First-principles data

Q: What does HSE06 give for AlRuPdIn (space group F-43m)?
A: The cell volume V (Z = 4) is 243.0 Å³.

Task: estimate the PET-OMat-S (machine-learned potential) result for D024 Pt3Ti (space group P6_3/mmc).
Answer: cell volume V (Z = 4) 245.6 Å³

Task: estimate the PBEsol result for inverse perovskite AlTi3N.
Answer: cell volume V 68.23 Å³ and number of formula units Z 1

Q: What does r2SCAN give for Li3RbSe2 (space group C2/m)?
A: The cell volume V is 561.6 Å³ and the number of formula units Z is 4.

Q: What does r2SCAN give for LiMgBN2 (space group I-4m2)?
A: The cell volume V (Z = 2) is 125.9 Å³ and the volume per atom is 12.59 Å³.

Q: What does r2SCAN give for Pb4Se3Te (space group C2/m)?
A: The cell volume V is 492.0 Å³, the number of formula units Z is 2 and the volume per atom is 30.75 Å³.

Task: estimate the r2SCAN result for In5CdO8 (space group F-43m).
Answer: cell volume V (Z = 4) 785.7 Å³ and volume per atom 14.03 Å³

Task: estimate the r2SCAN result for MgLa2O4 (space group Cmce).
Answer: cell volume V (Z = 4) 384.7 Å³

Q: What does rev-vdW-DF2 give for ZrSiC2 (space group P6_3mc)?
A: The cell volume V (8 atoms) is 106.6 Å³.

Q: What does r2SCAN give for Be3Zn2HgTe6 (space group Pmc2_1)?
A: The cell volume V (Z = 2) is 635.0 Å³.

Task: estimate the r2SCAN+U result for GaMnTeO6 (space group C2/c).
Answer: cell volume V 384.1 Å³ and number of atoms in the cell 36

Q: What does MACE-MPA-0 (machine-learned potential) give for ordered Ta0.5Nb0.5N (space group Fdd2)?
A: The cell volume V is 692.6 Å³ and the number of atoms in the cell is 64.

Task: estimate the r2SCAN result for Zr2N2O (space group I4/mmm).
Answer: cell volume V 178.0 Å³, number of atoms in the cell 10 and volume per atom 17.80 Å³

Task: estimate the PBEsol result for NaMoIn2F6 (space group Fm-3m).
Answer: cell volume V (40 atoms) 628.9 Å³

Q: What does r2SCAN+rVV10 give for Fe2CoS6 (space group P2_1)?
A: The cell volume V (18 atoms) is 245.5 Å³.

Task: estimate the PET-OMat-S (machine-learned potential) result for InMg (space group C2/m).
Answer: cell volume V (8 atoms) 189.7 Å³ and volume per atom 23.72 Å³

Q: What does PBEsol give for Pb3Si3N8 (space group R3)?
A: The cell volume V (hexagonal axes) is 537.6 Å³ and the number of formula units Z is 3.

Q: What does RPBE give for InBiBa2Se5 (space group Cmc2_1)?
A: The cell volume V is 1192 Å³ and the number of atoms in the cell is 36.

Task: estimate the PET-OMat-S (machine-learned potential) result for LaC3O6H3 (space group R3m).
Answer: cell volume V (hexagonal axes) 428.3 Å³, number of atoms in the cell 39 and volume per atom 10.98 Å³

Q: What does r2SCAN give for La2AsN (space group P2_1/m)?
A: The cell volume V (Z = 2) is 199.4 Å³ and the volume per atom is 24.92 Å³.

Task: estimate the r2SCAN result for SnCuNaTeSe (space group Pnma).
Answer: cell volume V 510.8 Å³ and number of atoms in the cell 20

Q: What does r2SCAN give for Zn7Ir5Ca (space group Imm2)?
A: The cell volume V is 407.4 Å³ and the number of formula units Z is 2.

Q: What does r2SCAN give for Cu3LaAs2 (space group P-3m1)?
A: The cell volume V is 104.4 Å³ and the number of formula units Z is 1.

Q: What does GFN1-xTB (tight binding) give for WMoS4 (space group C2/m)?
A: The cell volume V is 415.8 Å³, the number of atoms in the cell is 24 and the volume per atom is 17.32 Å³.